Computed values

r²SCAN+rVV10 gives Tl2Cu8S7 (I-4m2) a unit cell volume (Z = 2) of 597.4 Å³.
GGA-PBE gives Na3PSe4 (P-42_1c) a unit cell volume (16 atoms) of 402.1 Å³.
r²SCAN gives GdHg6Sn (Fm-3m) a unit cell volume of 796.5 Å³ and a number of formula units Z of 4.
PBE+D3(BJ) gives Al3B5N8 (P3m1) a unit cell volume (16 atoms) of 160.3 Å³.